[r²SCAN] Ba4Hg3In [I4/mmm]: N_5d(EF) of Ba in states/(eV·Ba atom) = 0.73, N_5d(EF) of Hg in states/(eV·Hg atom) = 0.013, N_5s(EF) of In in states/(eV·In atom) = 0.043, N_5p(EF) of In in states/(eV·In atom) = 1.20
[r²SCAN+rVV10 with HSE06 band edges] monoclinic Cu2SnS3(010) deposited on orthorhombic Sb2S3(100): VBO (Cu2SnS3 relative to Sb2S3) = 0.48 eV, CBO (Cu2SnS3 relative to Sb2S3) = -0.70 eV